With r²SCAN, we obtain for B13N2 in #12 a volume of the unit cell of 426.6 Å³, a number of atoms in the cell of 60 and a volume per atom of 7.110 Å³.
Calculations on CeFeInCl6 in #102 with r2SCAN+U yield a conventional cell volume of 537.3 Å³ and a number of atoms in the cell of 18.
Calculations on ScGa2AlO6 in #146 with GGA-PBEsol yield a unit cell volume (hexagonal axes, Z = 3) of 297.4 Å³ and a volume per atom of 9.914 Å³.
With r2SCAN+rVV10, we obtain for Th2N2Te in #139 a unit cell volume (Z = 2) of 218.6 Å³.
With GGA-PBE, we obtain for rock-salt ZrN in Fm-3m a unit cell volume of 97.37 Å³, a number of atoms in the cell of 8 and a volume per atom of 12.17 Å³.
Calculations on InB2N3 in #63 with rev-vdW-DF2 yield a unit-cell volume (24 atoms) of 271.4 Å³.
With GGA-PBE, we obtain for MoN in P63/mmc a unit cell volume (8 atoms) of 80.43 Å³.
Calculations on aluminum monotelluride in #216 with rev-vdW-DF2 yield a volume of the unit cell of 278.6 Å³, a number of formula units Z of 4 and a volume per atom of 34.82 Å³.